* Cd2SiO4 (Pbam, No. 55): PBEsol+D3 (remark: doubtful: it includes the strain energy of another functional's geometry) energy of formation -1.83 eV per atom
* BiLiO2 (I4mm, No. 107): r2SCAN energy of formation -1.49 eV per atom
* CrZnF6 (R-3, No. 148): r2SCAN+U energy of formation -2.64 eV per atom
* TiSiO4 (F-43m, No. 216): PBE (remark: doubtful: it includes the strain energy of another functional's geometry) energy of formation -2.84 eV per atom
* Cd4CuRbAs2 (R-3m, No. 166): PBE energy of formation -0.17 eV per atom
* TlCuZn2Te4 (I-42m): r2SCAN+rVV10 energy of formation -0.33 eV per atom
* Sc2MgTe4 (Fd-3m, No. 227): r2SCAN+rVV10 energy of formation -1.32 eV per atom
* VWN2 (P-6m2, No. 187): RPBE energy of formation -0.55 eV per atom